At the r2SCAN+rVV10 level, amorphous Ge–As–Te–Se (41 at.% Ge, 20 at.% As, 31 at.% Te and 8 at.% Se) (remark: a learned potential made the glass; this method failed its lab check; its conductivities tend to be low) shows a thermal conductivity (Allen-Feldman, 300 K) of 0.165 W m-1 K-1 and a thermal diffusivity D at T = 300 K of 0.120 mm²/s.
According to r2SCAN+rVV10, amorphous Ga36In32Zn32 oxide (remark: a learned potential made the glass; this method failed its lab check; its conductivities tend to be low) has a thermal conductivity (Allen-Feldman, 300 K) of 0.770 W m-1 K-1 and a thermal diffusivity D at T = 300 K of 0.304 mm²/s.
At the r2SCAN+rVV10 level, amorphous Si42Se58 (remark: a learned potential made the glass; this method failed its lab check; its conductivities tend to be low) shows a thermal conductivity (Allen-Feldman, 300 K) of 0.172 W m-1 K-1 and a thermal diffusivity D at T = 300 K of 0.145 mm²/s.
According to r2SCAN+rVV10, amorphous Al-Si-Hf-O-N (cation ratio Al:Si:Hf = 42:36:22, N/(N+O) = 0.21) (remark: a learned potential made the glass; this method failed its lab check; its conductivities tend to be low) has a thermal conductivity (Allen-Feldman, 300 K) of 0.904 W m-1 K-1 and a thermal diffusivity D at T = 300 K of 0.404 mm²/s.
At the r2SCAN+rVV10 level, amorphous Sb24S50Te26 (remark: a learned potential made the glass; this method failed its lab check; its conductivities tend to be low) shows a thermal conductivity (Allen-Feldman, 300 K) of 0.172 W m-1 K-1 and a thermal diffusivity D at T = 300 K of 0.129 mm²/s.
According to r2SCAN+rVV10, amorphous ZrYO$_{x}$ (Zr:Y = 64:36) (remark: a learned potential made the glass; this method failed its lab check; its conductivities tend to be low) has a thermal conductivity (Allen-Feldman, 300 K) of 1.02 W m-1 K-1 and a thermal diffusivity D at T = 300 K of 0.409 mm²/s.
According to r2SCAN+rVV10, amorphous Sb–Te (57 at.% Sb and 43 at.% Te) (remark: a learned potential made the glass; this method failed its lab check; its conductivities tend to be low) has a thermal conductivity (Allen-Feldman, 300 K) of 0.169 W m-1 K-1 and a thermal diffusivity D at T = 300 K of 0.143 mm²/s.
According to r2SCAN+rVV10, amorphous ZnInSiMgO$_{x}$ (Zn:In:Si:Mg = 46:26:15:13) (remark: a learned potential made the glass; this method failed its lab check; its conductivities tend to be low) has a thermal conductivity (Allen-Feldman, 300 K) of 0.746 W m-1 K-1 and a thermal diffusivity D at T = 300 K of 0.295 mm²/s.
According to r2SCAN+rVV10, amorphous Ge–As–Se (33 at.% Ge, 12 at.% As and 55 at.% Se) (remark: a learned potential made the glass; this method failed its lab check; its conductivities tend to be low) has a thermal conductivity (Allen-Feldman, 300 K) of 0.166 W m-1 K-1 and a thermal diffusivity D at T = 300 K of 0.121 mm²/s.
At the r2SCAN+rVV10 level, amorphous AlMgSiO$_{x}$ (Al:Mg:Si = 40:31:29) (remark: a learned potential made the glass; this method failed its lab check; its conductivities tend to be low) shows a thermal conductivity (Allen-Feldman, 300 K) of 1.23 W m-1 K-1 and a thermal diffusivity D at T = 300 K of 0.533 mm²/s.
At the r2SCAN+rVV10 level, amorphous SiMgAlO$_{x}$ (Si:Mg:Al = 59:33:8) (remark: a learned potential made the glass; this method failed its lab check; its conductivities tend to be low) shows a thermal conductivity (Allen-Feldman, 300 K) of 1.02 W m-1 K-1 and a thermal diffusivity D at T = 300 K of 0.491 mm²/s.
At the r2SCAN+rVV10 level, amorphous Ta67Hf33 oxide (remark: a learned potential made the glass; this method failed its lab check; its conductivities tend to be low) shows a thermal conductivity (Allen-Feldman, 300 K) of 0.693 W m-1 K-1 and a thermal diffusivity D at T = 300 K of 0.305 mm²/s.
According to r2SCAN+rVV10, amorphous Si95N5 at 2.297 g/cm³ (remark: a learned potential made the glass; this method failed its lab check; its conductivities tend to be low) has a thermal conductivity (Allen-Feldman, 300 K) of 0.784 W m-1 K-1 and a thermal diffusivity D at T = 300 K of 0.470 mm²/s.
At the r2SCAN+rVV10 level, amorphous Si–Te–Se (21 at.% Si, 27 at.% Te and 52 at.% Se) (remark: a learned potential made the glass; this method failed its lab check; its conductivities tend to be low) shows a thermal conductivity (Allen-Feldman, 300 K) of 0.131 W m-1 K-1 and a thermal diffusivity D at T = 300 K of 0.112 mm²/s.
At the r2SCAN+rVV10 level, amorphous Ge–Se–S (14 at.% Ge, 36 at.% Se and 50 at.% S) (remark: a learned potential made the glass; this method failed its lab check; its conductivities tend to be low) shows a thermal conductivity (Allen-Feldman, 300 K) of 0.134 W m-1 K-1 and a thermal diffusivity D at T = 300 K of 0.102 mm²/s.
According to r2SCAN+rVV10, amorphous ZrTiHfAlO$_{x}$ (Zr:Ti:Hf:Al = 33:30:23:14) (remark: a learned potential made the glass; this method failed its lab check; its conductivities tend to be low) has a thermal conductivity (Allen-Feldman, 300 K) of 0.973 W m-1 K-1 and a thermal diffusivity D at T = 300 K of 0.383 mm²/s.